| Compound | Space group | Case | Theory | Result |
|---|---|---|---|---|
| monoclinic Rb2Cu2MnTe4 | C2/m | - | r2SCAN+rVV10 | electrons per atom (filled shells, Te 5s) 1.8; band centre from the Fermi level (filled shells, Te 5s) -10.91 eV; electrons per atom (filled shells, Te 5p) 4.8; band centre from the Fermi level (filled shells, Te 5p) -2.32 eV |
| trigonal ScHf3Sn2C2 | P3m1 | - | r2SCAN | mean Bader basin volume (Sc) 10.8 Å³; mean Bader basin volume (Hf) 13.8 Å³; mean Bader basin volume (Sn) 28.8 Å³; mean Bader basin volume (C) 15.1 Å³ |
| MgSc4Ag | - | (101)-oriented film, thickness ~13 Å, Zr replacing the outermost Sc atoms | vdW-DF-C09 | work function 3.01 eV |
| high-temperature cubic KClO4 | - | - | r2SCAN | mean Bader basin volume (K) 21.7 Å³; mean Bader basin volume (Cl) 5.6 Å³; mean Bader basin volume (O) 16.8 Å³ |